InCuHfSe3 (Cmcm) by GGA-PBEsol => lowest optical phonon at the zone centre (negative if imaginary) 33.63 cm⁻¹, mean lattice thermal conductivity at 300 K 0.882 W/(m K), mean lattice thermal conductivity at 300 K with a single isotope of each element 0.891 W/(m K)
Sc<sub>2</sub>MoAl<sub>2</sub>Ga (C2/m), [010], [100] shear strain component = +3.6% by r²SCAN => lowest optical phonon at the zone centre (negative if imaginary) 129.1 cm⁻¹
LiNbOsSn (F-43m) by GGA-PBEsol => lowest optical phonon at the zone centre (negative if imaginary) 177.5 cm⁻¹, mean electronic relative permittivity 25.65, long-wavelength refractive index (mean over directions) 5.064, birefringence (extraordinary less ordinary index) 0.000
Li<sub>2</sub>TlAsI<sub>6</sub> (R-3), under uniaxial strain of -1% in the [0001] direction by GGA-PBEsol => lowest optical phonon at the zone centre (negative if imaginary) 34.11 cm⁻¹, mean electronic relative permittivity 6.222, long-wavelength refractive index (mean over directions) 2.494
wurtzite GaN (P6<sub>3</sub>mc), under uniaxial strain of -2.4% in the [1-100] direction by r²SCAN => lowest optical phonon at the zone centre (negative if imaginary) 139.0 cm⁻¹, mean lattice thermal conductivity at 300 K 248.0 W/(m K), lattice thermal conductivity across the c axis at 300 K 248.9 W/(m K), lattice thermal conductivity along the c axis at 300 K 246.3 W/(m K), mean lattice thermal conductivity at 300 K with a single isotope of each element 341.8 W/(m K); vs observed: GaN (P63mc): thermal conductivity 2 W/(cm K) (single crystal, 1e+18 carriers per cm³, in the basal plane, 298 K, n-type, laser flash), thermal conductivity 2 W/(cm K) (single crystal, 1e+18 carriers per cm³, along c, 298 K, n-type, laser flash); unstrained GaN (hexagonal, P63mc): thermal conductivity 210 W/(m K)
alpha-PbO2 (Pbcn), +1% uniaxial strain along [100], other dimensions held by GGA-PBEsol => lowest optical phonon at the zone centre (negative if imaginary) 77.31 cm⁻¹
Au3Ag3Sn2 (P-6m2) by SevenNet-l3i5 (machine-learned potential) => lowest optical phonon at the zone centre (negative if imaginary) 11.51 cm⁻¹
wurtzite BeTe, under 4 GPa by HSE => lowest optical phonon at the zone centre (negative if imaginary) 68.56 cm⁻¹
In<sub>2</sub>Ga<sub>2</sub>PSb<sub>3</sub> (P3m1) by GGA-PBEsol => lowest optical phonon at the zone centre (negative if imaginary) 26.66 cm⁻¹
PbCl<sub>4</sub> (I-42m), under 1.5 GPa by r2SCAN+D3(BJ) => lowest optical phonon at the zone centre (negative if imaginary) 67.73 cm⁻¹
C<sub>5</sub>H<sub>11</sub>NO<sub>2</sub> (P2<sub>1</sub>/c), under 2 GPa by r2SCAN+D3(BJ) => lowest optical phonon at the zone centre (negative if imaginary) 47.13 cm⁻¹
ZrCuSn (P6<sub>3</sub>mc) by LDA => lowest optical phonon at the zone centre (negative if imaginary) 95.51 cm⁻¹